First-principles data

crystal  symmetry  functional  remark  highest zone-center phonon frequency [cm⁻¹]
Dy₃CuSnSe₇  P6₃, #173  r2SCAN meta-GGA  without LO-TO splitting  260
SrCuBi  P-6m2  PET-OMat-S (machine-learned potential)  without LO-TO splitting  156